Simulation summary

HSE06 run on Y9Sc2Ga3S21 [R3, #146] finished: calculated energy band gap = 3.0 eV
HSE06 run on Al32O47 [C2] finished: calculated energy band gap = 5.3 eV
HSE06 run on CaTi4N6 [Cmcm, #63] finished: calculated energy band gap = 1.1 eV
PBEsol run on Li2TiO3 [Cmmm, #65] finished: calculated energy band gap = 2.1 eV
r²SCAN+rVV10 run on GeBi2Po4 [R-3m, #166] finished: calculated energy band gap = 0.2 eV
HSE06 run on Sc3InGa2Al4As10 [C2, #5] finished: calculated energy band gap = 1.7 eV
GW (G₀W₀@r²SCAN) run on Rb3Er(PO4)2 [P-3m1, #164] (remark: 4f levels left out) finished: calculated energy band gap = 8.0 eV
HSE06 run on La2ZnPtO6 [P21/c] finished: calculated energy band gap = 3.4 eV
HSE06 run on Ba2SnTe3 [C2/c, #15] finished: calculated energy band gap = 2.3 eV
r2SCAN run on CeMgPa2O8 [I-4m2, #119] finished: calculated energy band gap = 2.3 eV
HSE06 run on PdSnS3 [C2/m] finished: calculated energy band gap = 2.0 eV
HSEsol run on MgScTi [I4mm, #107] finished: calculated energy band gap = 0.0 eV